1. CoFrK<sub>2</sub>O<sub>2</sub> (I4/mmm, No. 139): r2SCAN zz component of the Co electric-field-gradient tensor in its principal axis system 4.85 ×10²¹ V/m², EFG asymmetry parameter η at the Co site 0.00, magnitude of e²qQ/h at the Co site 49.3 MHz, highest-frequency Co NQR line 10.6 MHz, zz component of the O electric-field-gradient tensor in its principal axis system 0.56 ×10²¹ V/m², EFG asymmetry parameter η at the O site 0.04
2. HT-GePtTi: PBEsol volume per atom 15.3 Å³/atom
3. antifluorite Rb<sub>2</sub>S: HSEsol calculated lowest direct bandgap 3.37 eV
4. DyI<sub>3</sub>O<sub>9</sub> (P2<sub>1</sub>/c, No. 14), substitutional fluorine on the oxygen site (F<sub>O</sub>), crystallographic site 4e, x/a = 0.37, y/b = 0.66, z/c = 0.05: DD-RSH-CAM (remark: 4f levels left out) (0/+1) CTL above the VBM 3.34 eV, (0/+1) CTL below the CBM 2.98 eV, (-1/0) CTL above the VBM 3.98 eV, (-1/0) CTL below the CBM 2.34 eV
5. LuRhSn (P-62m, No. 189): r2SCAN ε<sub>1</sub> at 633 nm 9.5, ε<sub>2</sub> at 633 nm 12
6. Al<sub>2</sub>In<sub>3</sub>PSb<sub>4</sub> (C2, No. 5), under biaxial strain of +3% in the (001) plane, other dimensions fixed: r2SCAN50 calculated minimum direct energy gap 2.547 eV
7. Na6WP4 (P63mc): HSE06 + SOC intrinsic a-axis conductivity per unit relaxation time (σ<sub>a</sub>/τ) at T = 900 K 0.00014 ×10¹⁸ per Ω m s, ratio of c-axis electrical conductivity to relaxation time at 900 K without doping 0.00032 ×10¹⁸ per Ω m s
8. GaPt<sub>6</sub>Ti (P4/mmm, No. 123): r2SCAN first-neighbor distance r(Pt–Pt) 2.74 Å, NN Ti–Pt separation 2.74 Å, NN Pt–Ga separation 2.77 Å
9. ErNiNpO<sub>6</sub> (P-31c, No. 163): r2SCAN+U volume per atom 12.9 Å³/atom
10. BiCsNa<sub>2</sub> (Pmmn, No. 59): r2SCAN calculated electronic band gap 0.39 eV
11. Ba<sub>3</sub>NiO<sub>9</sub>Ta<sub>2</sub> (P-3m1, No. 164): r2SCAN+U net magnetic moment μ 0.00 μB per atom
12. C<sub>10</sub>H<sub>18</sub>MgN<sub>12</sub>O<sub>6</sub> (P-1, No. 2): r2SCAN + SOC VB spin splitting 0.00 meV, valence-band spin-splitting strength α<sub>v</sub> 0.00 eV Å, SOC-induced conduction-band spin splitting 0.00 meV, CB spin-splitting coefficient α 0.00 eV Å